Calculated properties

[r²SCAN] MoCrGaC [P-6m2]: PDOS(E_F) of molybdenum 4d orbitals per eV per atom of Mo = 0.62, PDOS(E_F) of chromium 3d orbitals per eV per atom of Cr = 0.62, PDOS(E_F) of gallium 4s orbitals per eV per atom of Ga = 0.014, PDOS(E_F) of gallium 4p orbitals per eV per atom of Ga = 0.12, PDOS(E_F) of carbon 2p orbitals per eV per atom of C = 0.068